In$_{2}$AlSb$_{3}$ (I$\bar{4}$m2, No. 119) by LDA => unit-cell volume (Z = 2) 385.5 Å³, volume per atom 32.13 Å³
C3Si (Imm2) by PBEsol => volume of the unit cell 145.7 Å³, number of atoms in the cell 16, volume per atom 9.104 Å³
Mo2Zn (P-3m1) by r2SCAN => volume of the unit cell 45.30 Å³, number of formula units Z 1
A15 V$_{3}$Ge by PET-OMATPES (a learned potential that was trained on r2SCAN), at its own relaxed structure and not DFT's => volume of the unit cell (Z = 2) 106.4 Å³
Na$_{2}$Al$_{2}$Si$_{3}$O$_{10}$ (C2, No. 5) by r2SCAN => conventional cell volume (Z = 4) 1027 Å³
Nb$_{4}$VCr (Amm2, No. 38) by PET-OMat-S (machine-learned potential) => cell volume (Z = 2) 197.5 Å³
Na$_{2}$MnAs$_{2}$ (Ibam, No. 72) by r2SCAN => cell volume V 478.0 Å³, number of atoms in the cell 20
LaPt$_{2}$Al (Cmcm, No. 63) by PBEsol => unit cell volume 321.1 Å³, number of formula units Z 4
LiWSiN$_{3}$ (P6$_{3}$mc, No. 186) by r2SCAN => cell volume (Z = 2) 116.8 Å³
Sr$_{4}$IrAu (P4/mmm, No. 123) by r2SCAN => unit cell volume (6 atoms) 203.1 Å³
MoTlOCl$_{4}$ (C2, No. 5) by r2SCAN+rVV10 => unit cell volume 328.2 Å³, number of atoms in the cell 14, volume per atom 23.44 Å³
LuYSc$_{2}$O$_{6}$ (R32, No. 155) by r2SCAN => unit-cell volume (hexagonal axes, Z = 3) 372.6 Å³, volume per atom 12.42 Å³
Ti$_{2}$NbSe$_{6}$ (R$\bar{3}$, No. 148) by HSE06+D3(BJ) => volume of the conventional unit cell (hexagonal axes, 27 atoms) 541.1 Å³
HfSnO$_{4}$ (C2/c, No. 15) by r2SCAN => unit cell volume (Z = 4) 271.8 Å³, volume per atom 11.33 Å³
NaTmW2O8 (P2/c) by r2SCAN => volume of the conventional unit cell (24 atoms) 291.8 Å³
TaNb$_{7}$C$_{2}$N$_{2}$ (Pm, No. 6) by PET-OMat-S (machine-learned potential) => unit cell volume 169.1 Å³, number of formula units Z 1, volume per atom 14.10 Å³
Y$_{2}$ScTi$_{3}$Pt$_{3}$ (Amm2, No. 38) by PBEsol => unit cell volume (18 atoms) 348.3 Å³, volume per atom 19.35 Å³
K$_{2}$(NO$_{3}$)(N$_{3}$) (P$\bar{4}$2$_{1}$m, No. 113) by r2SCAN+rVV10 => volume of the conventional unit cell (18 atoms) 265.7 Å³, volume per atom 14.76 Å³
Cs$_{2}$AgAlBr$_{6}$ (Fm$\bar{3}$m, No. 225) by HSE06 => unit cell volume (Z = 4) 1285 Å³, volume per atom 32.12 Å³
L12 NbCo$_{3}$ (Pm$\bar{3}$m, No. 221) by SevenNet-l3i5 (machine-learned potential) => cell volume 48.61 Å³, number of formula units Z 1
ReSSe (R3m, No. 160) by rev-vdW-DF2 => unit-cell volume (hexagonal axes) 168.2 Å³, number of atoms in the cell 9, volume per atom 18.69 Å³
Rb$_{2}$BaIrO$_{5}$ (Immm, No. 71) by r2SCAN => unit cell volume (Z = 2) 306.2 Å³
ThAsS (P4/nmm, No. 129) by r2SCAN+rVV10 => unit-cell volume 133.9 Å³, number of atoms in the cell 6, volume per atom 22.32 Å³
K$_{3}$SbS$_{3}$ (P6$_{3}$, No. 173) by PBE => unit cell volume 492.1 Å³, number of formula units Z 2
Ga$_{2}$PAs (P3m1, No. 156) by PBE => volume of the unit cell 88.94 Å³, number of formula units Z 1
ZrCl$_{4}$ (P2/c, No. 13) by r2SCAN => conventional cell volume (10 atoms) 295.1 Å³, volume per atom 29.51 Å³
Cs$_{2}$ZnInCl$_{5}$ (I4/mcm, No. 140) by r2SCAN+rVV10 => unit cell volume (Z = 4) 1139 Å³
monoclinic Li$_{2}$ZrO$_{3}$ by rigid-ion Morse (force field) => volume of the conventional unit cell (24 atoms) 242.3 Å³, volume per atom 10.10 Å³
ScAsSeTe$_{2}$ (R$\bar{3}$m, No. 166) by r2SCAN+D3(BJ) => unit-cell volume (hexagonal axes, 30 atoms) 805.4 Å³
ScFe$_{4}$Ge$_{2}$ (P4$_{2}$/mnm, No. 136) by r2SCAN => unit-cell volume 198.8 Å³, number of formula units Z 2, volume per atom 14.20 Å³
zinc-blende MgSe (F-43m) by PBE => conventional cell volume (Z = 4) 215.1 Å³
PbCdSeTe (R3m, No. 160) by PET-OMAD-S (machine-learned potential) => unit-cell volume (hexagonal axes) 330.1 Å³, number of formula units Z 3, volume per atom 27.51 Å³